Computed values

[optB88-vdW] ZnZr3 (Cmcm): unit-cell volume = 331.9 Å³, number of atoms in the cell = 16
[GGA-PBEsol] Sc2P (P4/nmm, #129): unit-cell volume = 107.5 Å³, number of atoms in the cell = 6, volume per atom = 17.92 Å³
[r²SCAN+rVV10] Tl5IBr8 (I-4, #82): unit-cell volume = 942.2 Å³, number of atoms in the cell = 28, volume per atom = 33.65 Å³
[r²SCAN] A15 Nb3Sn (Pm-3n): unit-cell volume = 149.3 Å³, number of formula units Z = 2, volume per atom = 18.66 Å³
[r²SCAN] U6Si5 (C2/m, #12): unit-cell volume (Z = 2) = 406.8 Å³
[BEEF-vdW] Sn4Se5Te3 (P3m1, #156): unit-cell volume = 365.9 Å³, number of formula units Z = 1
[r²SCAN] CaLaAuGa (F-43m, #216): unit-cell volume = 408.9 Å³, number of formula units Z = 4
[GGA-PBEsol] PtNi3GeSi (P3m1, #156): unit-cell volume (Z = 2) = 149.9 Å³, volume per atom = 12.49 Å³